Calculated properties

Task: estimate the r²SCAN+rVV10 result for Sr2Ca2Sb2S (I4/mmm).
Answer: stiffness coefficient c11 102 GPa, stiffness coefficient c12 9.4 GPa, stiffness coefficient c13 14.2 GPa, stiffness coefficient c33 97.1 GPa, stiffness coefficient c44 20.4 GPa and stiffness coefficient c66 22.0 GPa

Task: estimate the DFT (r2SCAN) result for Ag2B2Se3S (C2).
Answer: stiffness coefficient c46 -11.8 GPa

Q: What does DFT (r2SCAN) give for CaNiGa2 (Cmcm)?
A: The stiffness coefficient c11 is 151 GPa, the stiffness coefficient c12 is 38.5 GPa, the stiffness coefficient c13 is 70.2 GPa, the stiffness coefficient c22 is 82.8 GPa, the stiffness coefficient c23 is 33.9 GPa and the stiffness coefficient c33 is 122 GPa.

Q: What does r²SCAN+U give for FeTiO4 (I-4m2)?
A: The stiffness coefficient c11 is 342 GPa, the stiffness coefficient c12 is 92.8 GPa, the stiffness coefficient c13 is 123 GPa, the stiffness coefficient c33 is 188 GPa, the stiffness coefficient c44 is 51.1 GPa and the stiffness coefficient c66 is 57.3 GPa.

Q: What does DFT (r2SCAN) give for La6C2NS3 (C2/m)?
A: The stiffness coefficient c11 is 155 GPa, the stiffness coefficient c12 is 62.0 GPa, the stiffness coefficient c13 is 63.7 GPa, the stiffness coefficient c22 is 155 GPa, the stiffness coefficient c23 is 64.1 GPa and the stiffness coefficient c33 is 161 GPa.

Q: What does DFT (r2SCAN) give for Y2Ni4CuAs3 (P-4m2)?
A: The stiffness coefficient c11 is 220 GPa, the stiffness coefficient c12 is 70.7 GPa, the stiffness coefficient c13 is 122 GPa, the stiffness coefficient c33 is 196 GPa, the stiffness coefficient c44 is 58.1 GPa and the stiffness coefficient c66 is 36.3 GPa.

Task: estimate the r²SCAN+rVV10 result for In4Bi5 (C2/m).
Answer: stiffness coefficient c46 13.7 GPa

Q: What does DFT (r2SCAN) give for Mg5PtAu4 (P4/mmm)?
A: The stiffness coefficient c11 is 111 GPa, the stiffness coefficient c12 is 91.2 GPa, the stiffness coefficient c13 is 94.4 GPa, the stiffness coefficient c33 is 107 GPa, the stiffness coefficient c44 is 61.5 GPa and the stiffness coefficient c66 is 60.1 GPa.

Q: What does r²SCAN+U give for BaMn2O(PO4)2 (C2)?
A: The stiffness coefficient c11 is 179 GPa, the stiffness coefficient c12 is 56.4 GPa, the stiffness coefficient c13 is 68.5 GPa, the stiffness coefficient c22 is 106 GPa, the stiffness coefficient c23 is 40.9 GPa and the stiffness coefficient c33 is 63.5 GPa.

Task: estimate the DFT (r2SCAN) result for CaIr2GaP (P4/nmm).
Answer: stiffness coefficient c11 209 GPa, stiffness coefficient c12 147 GPa, stiffness coefficient c13 129 GPa, stiffness coefficient c33 257 GPa, stiffness coefficient c44 62.5 GPa and stiffness coefficient c66 91.2 GPa

Q: What does DFT (r2SCAN) give for RbLi7Si2O8 (C2/m)?
A: The stiffness coefficient c11 is 128 GPa, the stiffness coefficient c12 is 43.3 GPa, the stiffness coefficient c13 is 28.0 GPa, the stiffness coefficient c22 is 134 GPa, the stiffness coefficient c23 is 46.9 GPa and the stiffness coefficient c33 is 129 GPa.

Q: What does DFT (r2SCAN) give for Ag3SnF7 (Cm)?
A: The stiffness coefficient c11 is 84.3 GPa, the stiffness coefficient c12 is 59.0 GPa, the stiffness coefficient c13 is 53.7 GPa, the stiffness coefficient c22 is 67.4 GPa, the stiffness coefficient c23 is 63.0 GPa and the stiffness coefficient c33 is 80.9 GPa.

Task: estimate the r²SCAN+U result for Rb2Ni(H2P2O7)2·2H2O (P-1).
Answer: stiffness coefficient c11 73.3 GPa, stiffness coefficient c12 7.6 GPa, stiffness coefficient c13 7.6 GPa, stiffness coefficient c22 49.7 GPa, stiffness coefficient c23 12.7 GPa and stiffness coefficient c33 53.9 GPa

Q: What does DFT (r2SCAN) give for Sr2Pt2GaSn3 (Cm)?
A: The stiffness coefficient c46 is -1.1 GPa.

Task: estimate the DFT (r2SCAN) result for Y2RhPd (P4/mmm).
Answer: stiffness coefficient c11 127 GPa, stiffness coefficient c12 109 GPa, stiffness coefficient c13 81.9 GPa, stiffness coefficient c33 153 GPa, stiffness coefficient c44 34.0 GPa and stiffness coefficient c66 30.0 GPa

Task: estimate the DFT (r2SCAN) result for Zr2VMo3 (R-3m).
Answer: stiffness coefficient c11 278 GPa, stiffness coefficient c12 157 GPa, stiffness coefficient c13 136 GPa, stiffness coefficient c33 262 GPa, stiffness coefficient c44 50.6 GPa and stiffness coefficient c14 1.9 GPa